When GaGeSe (R-3m) is calculated with DFT-LDA, the unit cell volume (hexagonal axes, 18 atoms) is 418.8 Å³.
When orthorhombic Ta-V-Pd compound TaV5Pd4 (Cmmm, no. 65) is calculated with DFT (PBEsol) (remark: doubtful: it relaxed to a cell whose proportions differ from the given one's by over 8%), the unit cell volume is 282.5 Å³ and the number of atoms in the cell is 20.